DFT results

| Crystal | Space group | Method | Result |
|---|---|---|---|
| oP10-chromium tetraboride | - | r²SCAN | cell volume 72.91 Å³; number of formula units Z 2; volume per atom 7.291 Å³ |
| Ta3V3N4 | P4mm | PET-OMat-S (machine-learned potential) | cell volume 111.4 Å³; number of formula units Z 1 |
| Cs3Cl2I | P-3m1, No. 164 | HSE | cell volume (Z = 1) 290.4 Å³; volume per atom 48.40 Å³ |
| TlSe-type thallium indium disulfide | - | PET-OMAD-S (machine-learned potential) | cell volume (16 atoms) 396.4 Å³ |
| RuAl | Cmme | r2SCAN+SOC | cell volume 219.9 Å³; number of atoms in the cell 16; volume per atom 13.74 Å³ |
| lithium orthoantimonate | P-43m, No. 215 | MACE-MPA-0+D3(BJ) (machine-learned potential) | cell volume (Z = 1) 152.2 Å³ |
| SrNiCu4 | P-6m2, No. 187 | GGA-PBEsol | cell volume 89.81 Å³; number of formula units Z 1 |
| Ag2CuIn | P-6m2, No. 187 | GGA-PBEsol | cell volume 67.81 Å³; number of atoms in the cell 4 |
| NaBaRhH6 | F-43m, No. 216 | r²SCAN | cell volume 469.8 Å³; number of atoms in the cell 36 |
| Ru5Cu | P-62m, No. 189 | r²SCAN | cell volume (Z = 1) 79.30 Å³ |
| tetragonal bismuth ferrite | - | rev-vdW-DF2 | cell volume (Z = 1) 65.53 Å³ |
| IrAgCuAl | F-43m, No. 216 | r²SCAN | cell volume (Z = 4) 223.5 Å³; volume per atom 13.97 Å³ |